PET-MAD-S 1.6 (machine-learned potential) predicts that GaAl2B2P5 (Imm2) has a formation energy of -0.4 eV per atom.

TM predicts that TiSn (P63/mmc) has a formation energy of -0.2 eV per atom.

r²SCAN gives MnPd7As2 (I4/mmm) a formation energy of -0.4 eV per atom.

r2SCAN+SOC predicts that a sheet of ThBrCl (P21/m) (1 layer) (remark: doubtful: it includes the strain energy of another functional's geometry) has a formation energy of -1.9 eV per atom.

r2SCAN+rVV10 predicts that EuCuSb (P63/mmc) has a formation energy of -0.8 eV per atom.

r2SCAN+U gives Cs4Rb2ZnCoO5 (Cm) a formation energy of -1.4 eV per atom.

GGA-PBEsol gives Y2CoAuO6 (R-3) a formation energy of -2.0 eV per atom.

r2SCAN+rVV10 gives BiGeNbSe6 (P-1) a formation energy of -0.6 eV per atom.

GGA-PBEsol predicts that Au8Zn2Cd (C2/m) has a formation energy of -0.1 eV per atom.

r²SCAN gives ScNi2Sn3 (I4/mmm) a formation energy of -0.3 eV per atom.

r²SCAN predicts that Pb7HgSe7Te (P3m1) has a formation energy of -0.5 eV per atom.

r²SCAN predicts that In2Al4N5As (Cm) has a formation energy of -0.8 eV per atom.

LDA gives MgHfZn (P4/nmm) (remark: doubtful: it includes the strain energy of another functional's geometry) a formation energy of -0.1 eV per atom.

r²SCAN gives BeHgCdSe3 (Imm2) a formation energy of -0.6 eV per atom.

r²SCAN gives ZrZn2Al (P4/mmm) a formation energy of -0.4 eV per atom.

r²SCAN gives ZnGaON (Pmc21) a formation energy of -1.1 eV per atom.

r²SCAN predicts that Rb2NaPuO4 (P2/m) has a formation energy of -2.3 eV per atom.

r²SCAN gives Sn24O44(CO4) (P-4) (non-spin-polarized) a formation energy of -1.7 eV per atom.

r2SCAN+rVV10 gives BaSmCuSe2S (Cmcm) a formation energy of -1.9 eV per atom.

r2SCAN+rVV10 predicts that AcMg3Bi3 (R-3) has a formation energy of -0.6 eV per atom.

GGA-PBEsol gives ScSiS (P3m1) a formation energy of -1.3 eV per atom.

GGA-PBEsol gives TiVIr6 (P-6m2) a formation energy of -0.6 eV per atom.

r²SCAN predicts that Ba2RuN2 (I4/mmm) has a formation energy of -0.5 eV per atom.

r²SCAN predicts that Mg4NiCu3 (P4/mmm) has a formation energy of -0.1 eV per atom.

r²SCAN gives Mg4NiAg2 (R-3m) a formation energy of -0.1 eV per atom.

r2SCAN+U gives Ca3CoNb2O9 (P21/c) a formation energy of -3.1 eV per atom.

r²SCAN gives Sn2Ge (C2/m) a formation energy of 0.0 eV per atom.

r²SCAN predicts that ScWCu2C (P-1) has a formation energy of -0.3 eV per atom.

r2SCAN+rVV10 gives Hf2PdAg (Fm-3m) a formation energy of -0.2 eV per atom.

r2SCAN+rVV10 predicts that RbHgSbCl6 (P312) has a formation energy of -1.2 eV per atom.

r2SCAN+rVV10 predicts that chromium germanium carbide MAX phase (P63/mmc) has a formation energy of -0.1 eV per atom.

r²SCAN predicts that MgRh2Ga (P4/mmm) has a formation energy of -0.7 eV per atom.